First-principles data

* Ca3Fe2Si3O12 [Ia-3d]: vdW-DF-cx shear modulus of a randomly oriented polycrystal 80.2 GPa, E_iso 203 GPa, Poisson's ratio (polycrystalline average) 0.268, stiffness matrix element C11 263 GPa, stiffness matrix element C12 87.5 GPa, stiffness matrix element C13 87.5 GPa [experiment: shear modulus 90 GPa (andradite, garnet, single crystal, 298 K, 96 mol% andradite), C11 289 GPa (andradite, garnet, single crystal, 298 K, 96 mol% andradite), C12 92 GPa (andradite, garnet, single crystal, 298 K, 96 mol% andradite)]
* Y3N2S [P-3m1]: DFT-r2SCAN modulus of elasticity in shear 96.3 GPa, E 234 GPa, lateral contraction ratio ν 0.22, mass density 5.42 g cm⁻³, bulk modulus of elasticity 137 GPa, universal anisotropy factor AU 0.08
* ZnAgRhH6 [F-43m]: DFT-r2SCAN lowest zone-centre optic mode frequency (negative when imaginary) -529.2 1/cm, mean high-frequency relative permittivity 6.777, orientationally averaged refractive index in the long-wavelength limit 2.603, double refraction (ne − no) 0.000
* AgBaF6 [R-3m]: DFT-r2SCAN saturation magnetization 0.095 T, spin polarisation at the Fermi level 100 %
* IrY3O6 [R-3], F-for-O substitution (FO), crystallographic site 18f, atomic coordinates (0.04, 0.21, 0.4): r2SCAN with HSE06 band edges transition level ε(+/0) measured from the VBM 1.85 eV, transition level ε(+/0) measured down from the CBM 2.00 eV, transition level ε(0/−) measured from the VBM 1.88 eV, transition level ε(0/−) measured down from the CBM 1.97 eV
* MoPt2Zn [P4/mmm]: DFT-r2SCAN absolute local spin moment on Mo including SOC 0.49 Bohr magnetons
* Re2NaO2Cl6 [Immm]: r2SCAN+rVV10 optical dielectric constant (real part, 633 nm) 3.5, imaginary part of the dielectric function at 633 nm 0.33
* Zn2SnO4 [P4122], self-trapped electron: DFT-r2SCAN (remark: no self-trapped carrier was found) self-trapping energy 0.00 eV